C15 ScIr₂ (#227) was studied in PBEsol, where its conventional cell volume equals 392.3 Å³ and its number of atoms in the cell equals 24. Within r²SCAN, Mg₂Pd₅Pt₄ (#2) is found to have a conventional cell volume of 167.2 Å³, a number of formula units Z of 1 and a volume per atom of 15.20 Å³. Within r²SCAN, LiAg (#141) is found to have a conventional cell volume of 131.6 Å³, a number of formula units Z of 4 and a volume per atom of 16.45 Å³. BiRuBr (#176) was studied in PBE, where its unit cell volume equals 537.7 Å³ and its number of formula units Z equals 6. Within WC, BaLa₂Ag (#99) is found to have a unit cell volume (Z = 1) of 136.3 Å³. Within PBE, Rb₂CrF₆ (#225) is found to have a cell volume V of 668.2 Å³ and a number of atoms in the cell of 36. Li₆Zn₂Ta₅Sb₅O₃₀ (#1) was studied in r²SCAN, where its conventional cell volume equals 526.1 Å³ and its number of formula units Z equals 1. Within r²SCAN, BaSc₈As₅Se₅ (#10) is found to have a volume of the conventional unit cell (19 atoms) of 448.0 Å³ and a volume per atom of 23.58 Å³. Mg₃Ge₂O₅(OH)₄ (#157) was studied in r2SCAN+rVV10, where its cell volume V (18 atoms) equals 186.8 Å³. Within r²SCAN, LiYTe5 (Cmcm) is found to have a unit cell volume of 1011 Å³, a number of formula units Z of 4 and a volume per atom of 36.12 Å³. Within r2SCAN+rVV10, Cs₃AgSn₄ (#115) is found to have a unit cell volume (Z = 1) of 348.0 Å³ and a volume per atom of 43.50 Å³. thorium triselenide (ThSe₃) (#11) was studied in rev-vdW-DF2, where its cell volume (Z = 2) equals 231.2 Å³. Within r²SCAN, ScAuZn (P-6m2) is found to have a volume of the unit cell (3 atoms) of 53.88 Å³. Within r²SCAN, Y₃Cu₆Sn₅ (#71) is found to have a conventional cell volume (Z = 2) of 539.8 Å³. Eu₂Cu(SO₄)₂(TeO₃)₂ (#2) was studied in r2SCAN+U, where its unit-cell volume (Z = 1) equals 289.8 Å³ and its volume per atom equals 13.80 Å³. Within rigid-ion Morse (force field), Ca3ZnO4 (P-6m2) is found to have a conventional cell volume of 124.6 Å³ and a number of atoms in the cell of 8. Within r²SCAN, La₂PdPtSi₄ (#38) is found to have a unit cell volume (16 atoms) of 315.2 Å³. AlBN₂ (#156) was studied in PBEsol, where its unit-cell volume (4 atoms) equals 32.84 Å³. Within r2SCAN+rVV10, La2Mn2O3S2 (I4/mmm) (remark: not the ground state) is found to have a unit cell volume (18 atoms) of 302.5 Å³. Li5Ir3 (Fmmm) was studied in r²SCAN, where its cell volume (64 atoms) equals 863.4 Å³. MnCr₅ (#65) was studied in r²SCAN, where its cell volume (Z = 2) equals 133.1 Å³. Within r²SCAN, La6CoIn2 (I4/mmm) is found to have a unit cell volume of 573.3 Å³, a number of formula units Z of 2 and a volume per atom of 31.85 Å³. Within r²SCAN, Li₃CuCl₄ (#160) is found to have a conventional cell volume (hexagonal axes) of 478.1 Å³ and a number of formula units Z of 3. Within r²SCAN, La₄BiS₇ (#115) is found to have a cell volume V (Z = 1) of 290.9 Å³. LiZrRhGe (#216) was studied in revPBE0, where its unit cell volume (16 atoms) equals 241.1 Å³. Within r²SCAN, ScZr₃ (#25) is found to have a conventional cell volume (Z = 1) of 94.51 Å³. Within r²SCAN, Li₅AlCl₈ (#65) is found to have a volume of the unit cell (28 atoms) of 530.0 Å³. LiGdSe₂ (#166) was studied in PET-OMat-S (machine-learned potential), where its unit cell volume (hexagonal axes, Z = 3) equals 287.1 Å³. Within r2SCAN+U, NiMnIn₂O₆ (#14) is found to have a conventional cell volume (Z = 2) of 208.2 Å³. Within r²SCAN, PrCo₃Ni₂ (#191) is found to have a volume of the unit cell (Z = 1) of 85.80 Å³. Within PET-MAD-S 1.6 (machine-learned potential), BeZnSi2P4 (Fmm2) is found to have a cell volume V of 569.1 Å³ and a number of formula units Z of 4. Within PBE, SnGeSi6 (R3m) is found to have a volume of the conventional unit cell (hexagonal axes) of 540.8 Å³, a number of formula units Z of 3 and a volume per atom of 22.53 Å³.